Calculated properties

DFT (PBEsol) run on GeSiC2 in P-4m2 finished: cell volume V = 44.37 Å³, number of formula units Z = 1
LAK run on cubic LaAlH6 in Fm-3m finished: unit cell volume (Z = 4) = 511.0 Å³
DFT (r2SCAN) run on ilmenite NaSbO3 in R-3 finished: unit cell volume (hexagonal axes) = 389.1 Å³, number of atoms in the cell = 30
hybrid DFT (HSE06) run on monoclinic CdGeSiO5 in P21 finished: unit cell volume = 243.7 Å³, number of formula units Z = 2